First-principles data

formula  symmetry  case  theory  remark  result
2H-BaNiO3  -  (20-21)-oriented surface, terminated by half a plane of Ni over O, from the bulk band edges  r2SCAN+U  -  surface ionization energy 5.70 eV
Gd5Sc3O12  I2_12_12_1  -  r²SCAN  -  net magnetic moment 0.35 μB per atom
Li2B3O4F3  P2_12_12_1  -  r²SCAN  signs depend on the cell's orientation  piezoelectric stress coefficient (e14) 0.05 C/m²; piezoelectric stress coefficient (e25) -0.12 C/m²; piezoelectric stress coefficient (e36) -0.08 C/m²
pyrochlore La2Ti2O7  Fd-3m  -  r²SCAN  has imaginary modes; without LO-TO splitting  highest zone-center phonon frequency 716 cm⁻¹